r²SCAN+D3 gives boron carbide (B4C) (space group Cm) an energy of formation of -0.1 eV per atom. Measurements on B4C (R-3m) find a formation enthalpy of -17.1 kcal/mol (298 K). the study of a defect (r²SCAN+rVV10, against HSE06's band edges) gives carbon substituting for nitrogen in Al2InN3 (space group Cmc21) a defect's formation energy in mid-gap, under the growth that favours it of 3.79 eV. HSE06 predicts that a native oxygen interstitial in α-gallium oxide (space group R-3c) has a transition level above valence band (+2/+1) of 0.46 eV, a transition level below conduction band (+2/+1) of 4.17 eV, a transition level above valence band (+1/0) of 1.33 eV, a transition level below conduction band (+1/0) of 3.29 eV, a transition level above valence band (0/-2) of 3.52 eV and a transition level below conduction band (0/-2) of 1.10 eV. r²SCAN+rVV10 shifted to the HSE06 gap predicts that GdGePO (space group R-3m) has a calculated onset above band gap of 0.76 eV, an onset of direct absorption at 10 per μm of 1.97 eV, a direct absorption at 589 nm of 12 per μm and an efficiency of an ideal solar cell 0.5 μm thick by direct absorption of 12.3 %. the study of adsorption in HSE06 (starting from r²SCAN+rVV10's structures) predicts that a (100) slab of V2Ni2CuLiO8 (space group C2/m) (slab: large) has an adsorption energy of CO by HSE06 of -0.50 eV. r2SCAN gives Al2ZnCu (space group R-3m) a width of hyperbolic range of 0.00 eV and a mean interband ε2 from 800 to 2500 nm of 62. HSE06 with spin–orbit coupling gives electron transport in MgCa2O3 (space group Immm) a highest power factor over relaxation time (300 K) of 10 ×10¹⁰ W/(m K² s), a highest power factor over relaxation time (600 K) of 34 ×10¹⁰ W/(m K² s) and a highest power factor over relaxation time (900 K) of 62 ×10¹⁰ W/(m K² s). rVV10 gives stannous chloride (SnCl2) (space group C2/m) (+2.4% isotropic strain within the (100) plane) (remark: without LO-TO splitting) a top optical phonon of 225 cm⁻¹. r2SCAN predicts that In3Mg9Ba (space group C2/m) has a nearest neighbours (Mg–Mg) of 2.97 Å, a nearest neighbours (Mg–In) of 3.00 Å and a nearest neighbours (Ba–Mg) of 3.69 Å. r2SCAN predicts that Pd3Ti2Mg (space group P4/mmm) has a Neel temperature of 122 K, a mean field temperature of 292 K, a Curie Weiss temperature of 266 K and a magnon bandwidth of 484 meV. r2SCAN gives a self-trapped hole in SrGa2As2 (space group P2/m) (remark: no self-trapped carrier was found) a trapping energy of 0.00 eV. r2SCAN predicts that CsSbF6 (space group R-3) has a shear modulus of 6.9 GPa, a Young's modulus of 17.8 GPa, a Poisson ratio of 0.30, a density of 4.24 g/cm³, a hydrostatic bulk modulus of 14.6 GPa and a universal anisotropy index of 3.3. r2SCAN gives InRhPt2 (space group P4/mmm) a field gradient Vzz (Rh) of -2.78 ×10²¹ V/m², a field gradient's asymmetry (Rh) of 0.00, a field gradient Vzz (In) of 1.78 ×10²¹ V/m², a field gradient's asymmetry (In) of 0.00, a quadrupole coupling size (In) of 33.3 MHz and a highest NQR line (In) of 5.55 MHz. r2SCAN predicts that AuPt5Mg2 (space group Pbam) has a resistivity times mean free path along worst axis of 12.4 ×10⁻¹⁶ Ω m². r²SCAN+rVV10 predicts that a film of TiAl3(101) (I4/mmm) on ZnSiN2(010) (Pna21), lattice match 2 (remark: this method failed a lab check: work of separation) has a work of separation of 2.76 J/m². r2SCAN predicts that a (111) slab of fluorite-type barium fluoride (terminated by F over Ba) has an outer atoms move out from slab middle (F) of -0.11 Å. r²SCAN+rVV10 gives R-3m Sb(0001) on Pnna BiTaO4(010) a shortest distance across of 3.50 Å and an interface dipole of 0.199 eV. r²SCAN+D4 gives zinc-blende GaSb (space group F-43m) (-1% biaxial strain in the (001) plane) an energy relative to the unstrained cell of 1.611 meV/atom and a mean in-plane stress, positive in tension of -0.936 GPa. r²SCAN+rVV10 predicts that PdC10N2H10Cl6 (space group P-1) has an elastic constant (C45) of 0.8 GPa, an elastic constant (C46) of 1.1 GPa and an elastic constant (C56) of -0.3 GPa. r²SCAN+rVV10 gives C9H17NO2 (space group P-1) an energy above hull of 89 meV/atom, a cohesive energy of 4.42 eV/atom and a density of 1.24 g/cm³. DD-RSH-CAM+SOC predicts that AgYS2 (space group P2/m) has a calculated band gap of 3.4 eV. r²SCAN+rVV10 predicts that TmTlSe2 (space group R-3m) has an electron mass (in the ab plane) of 1.1 m_e and an electron mass (along c) of 0.62 m_e. r²SCAN with HSE06 band edges predicts that a calcium-site vacancy in lithium calcium germanate (Li2CaGeO4) (space group I-42m) has a unpaired electrons (charge -1) of 1 and a unpaired electrons (charge -2) of 0.00. r2SCAN gives Pd8Ge2Si (space group C2/m) an interband ε2 (3 eV) of 11 and an interband ε2 (5 eV) of 6.7.